DFT results

Task: estimate the r2SCAN meta-GGA result for the (10-10) surface of BaAu2 (P6/mmm) (ending in Au over Ba).
Answer: tensile surface stress averaged over directions 0.6 N/m

Q: What does r2SCAN meta-GGA give for In2Au9Ca3 (Immm)?
A: The interband ε2 (3 eV) is 5.3 and the interband ε2 (5 eV) is 5.4.

Q: What does HSE06 hybrid DFT give for the (10-10) face of silicon pyrophosphate (P63/m) (outermost layer 2 O (out of P2O3), subsurface P2O (out of P2O3) and 2 O, from the bulk band edges)?
A: The surface electron affinity is 4.6 eV.

Task: estimate the r²SCAN+U result for Li6Pu2O7 (P-1).
Answer: mean Bader basin volume (Li) 3.3 Å³, mean Bader basin volume (Pu) 16.9 Å³ and mean Bader basin volume (O) 18.3 Å³

Q: What does r²SCAN+rVV10 give for In3Te2Se2 (C2/m)?
A: The colour CIELAB (L*) is 64, the colour CIELAB (a*) is 3, the colour CIELAB (b*) is -11 and the colour CIELAB (C*) is 11.

Task: estimate the r2SCAN meta-GGA result for the (110) face of AlTiNi2 (Fm-3m) (outermost layer AlTiNi2, subsurface AlTiNi2).
Answer: outer atoms move out from slab middle (Ni) -0.15 Å, outer atoms move out from slab middle (Ti) 0.05 Å and outer atoms move out from slab middle (Al) 0.01 Å

Q: What does r2SCAN meta-GGA give for Zn2AgMg3 (P4/mmm)?
A: The electrons per atom (filled shells, Ag 4d) is 9.9, the band centre from the Fermi level (filled shells, Ag 4d) is -5.53 eV, the electrons per atom (filled shells, Zn 3d) is 10 and the band centre from the Fermi level (filled shells, Zn 3d) is -7.70 eV.

Task: estimate the r2SCAN meta-GGA result for PtCo2Sb6 (P-31m).
Answer: volume 22 Å³/atom

Q: What does r2SCAN meta-GGA give for Al3PdHf3Ge2 (P-62m)?
A: The formation energy is -0.6 eV/atom.

Q: What does DFT (PBEsol) give for InV3 (Pm-3n)?
A: The density of states within about 0.2 eV of the Fermi level is 1.940 states/eV per atom, the spin polarisation near the Fermi level is -4.75 % and the largest spin moment on one atom is 0.090 μB.

Task: estimate the r2SCAN meta-GGA result for ZrEuSe3 (Pnma).
Answer: reflectance (450 nm) 39 %, reflectance (550 nm) 32 %, reflectance (633 nm) 29 % and reflectance (650 nm) 29 %

Q: What does HSE06 hybrid DFT give for InY9Si3S21 (R3)?
A: The theoretical band gap with spin-orbit coupling is 2.99 eV.